Simulation summary

With PBEsol+U, we obtain for Ru2O3F3 [R-3] a static dielectric constant of 18.7.
With r2SCAN, we obtain for Cu2ZnSiSe3S [Cm] a static dielectric constant of 10.3.